Simulation summary

Compound; Symmetry; Method; Remark; Result
Mn3Co5Ni2 intermetallic; P3m1; PBEsol; -; cell volume V (Z = 1) 101.8 Å³
β-lithium aluminide; Fd-3m; PBEsol; -; "conventional cell volume (Z = 8) 256.3 Å³; volume per atom 16.02 Å³"
silicon ditelluride; C2/c; rVV10; doubtful: it relaxed to a cell whose proportions differ from the given one's by over 8%; "unit-cell volume 416.9 Å³; number of atoms in the cell 12; volume per atom 34.74 Å³"
TiZr2C2; Immm; r²SCAN; -; unit cell volume (10 atoms) 144.4 Å³
C54 TiSi2; Fddd; AM05; -; cell volume V (24 atoms) 328.7 Å³
Ta9NbO25 (tantalum niobium oxide); I-4; r²SCAN; -; unit cell volume (70 atoms) 958.3 Å³
GeHfCSn; P3m1; PET-OMat-S (machine-learned potential); -; cell volume V (12 atoms) 251.7 Å³
Hg4Ag2Pd3 intermetallic; Fmm2; MACE-MPA-0 (machine-learned potential); -; volume of the unit cell (Z = 4) 674.8 Å³